Simulation summary

crystal	space group	method	dNN(O–H) [angstrom]	dNN(N–H) [angstrom]	dNN(C–H) [angstrom]	dNN(C–O) [angstrom]	dNN(O–N) [angstrom]	dNN(C–N) [angstrom]
triclinic C14H32CaN10O16	P-1	r2SCAN+rVV10	0.97	1.02	1.08	1.23	1.28	1.32